C₃H₆N₈O (P2₁/c), under 4 GPa by PET-OMat-S+D3(BJ) (machine-learned potential) -> softest optical mode frequency at q = 0 (negative if unstable) 57.40 cm^-1
CrV₂Nb₃ (Cmmm), +3.6% (001) biaxial strain by PET-MAD-S 1.6 (machine-learned potential) -> softest optical mode frequency at q = 0 (negative if unstable) 118.5 cm^-1